Computed values

Cd3Se2Te (P3m1); GGA-PBE; cell volume: 191.3 Å³; number of formula units Z: 1
Cs2HgSe2 (Pbam); revTPSS; unit-cell volume: 421.7 Å³; number of formula units Z: 2; volume per atom: 42.17 Å³
As4Ba3CuLa (P4/mmm); r2SCAN meta-GGA; unit cell volume: 294.2 Å³; number of atoms in the cell: 9
Hf2KLaO6 (P4/mmm); GGA-PBEsol; unit cell volume (10 atoms): 135.8 Å³
baddeleyite-type tantalum oxynitride; GGA-PBEsol; conventional cell volume: 126.8 Å³; number of formula units Z: 4
ordered Hg0.5Zn0.5PtF6 (P-1); GGA-PBE; cell volume: 228.0 Å³; number of atoms in the cell: 16; volume per atom: 14.25 Å³
B6CuV5 (Amm2); r2SCAN meta-GGA; unit cell volume: 215.0 Å³; number of formula units Z: 2; volume per atom: 8.960 Å³
HfMoGe2 (Imm2); HSE06 hybrid DFT; volume of the unit cell (Z = 2): 144.3 Å³
Ga7Zn (Fm-3m); HSE12; cell volume (Z = 4): 574.9 Å³; volume per atom: 17.97 Å³
Ag4Sb (C2/m); PET-MAD-S 1.6 (machine-learned potential); unit cell volume (Z = 2): 190.8 Å³
Bi2ZnF12 (P-1); r2SCAN+rVV10; unit cell volume (Z = 1): 199.3 Å³
Ca6Cu2N4SO (I4/mmm); MACE-MPA-0 (machine-learned potential); unit cell volume: 461.5 Å³; number of atoms in the cell: 28